Calculations on Fe4ZnGaN2 (P-6m2) with HSE06 (remark: doubtful: the cell isn't fully relaxed) yield a volume of the unit cell of 90.40 Å³ and a number of formula units Z of 1.

Calculations on HfTeSe4 (C2/m) with SevenNet-l3i5+D3(BJ) (machine-learned potential) yield a cell volume of 306.7 Å³, a number of formula units Z of 2 and a volume per atom of 25.56 Å³.

With BLYP, we obtain for Sr2PdAl2Ga (P-6m2) a unit-cell volume (6 atoms) of 166.7 Å³.

With rev-vdW-DF2, we obtain for WMo2 (Fmmm) a conventional cell volume (Z = 4) of 189.8 Å³.

With HSE06, we obtain for RuPt3 (P4/mmm) a conventional cell volume (Z = 1) of 58.50 Å³.

With AM05, we obtain for K2Cd(CN)4 (Fd-3m) a volume of the unit cell (Z = 8) of 2193 Å³.

Calculations on Sc3Zr2N4 (R-3m) with r²SCAN yield a volume of the conventional unit cell (hexagonal axes, Z = 3) of 355.9 Å³ and a volume per atom of 13.18 Å³.

With r²SCAN, we obtain for Y3AgAl3Ge2 (P-62m) a unit-cell volume of 183.2 Å³ and a number of atoms in the cell of 9.

Calculations on Hg3ZnSe2Te2 (R3m) with optPBE-vdW yield a cell volume (hexagonal axes, 24 atoms) of 778.5 Å³.

With PBEsol, we obtain for Li2Mn2TiSe6 (P-31m) a cell volume V of 203.3 Å³, a number of atoms in the cell of 11 and a volume per atom of 18.49 Å³.

Calculations on K2V3O8 (P21212) with HSE06 yield a unit-cell volume (26 atoms) of 435.5 Å³.

With PBE, we obtain for Nb (columbium) a unit cell volume (2 atoms) of 36.20 Å³.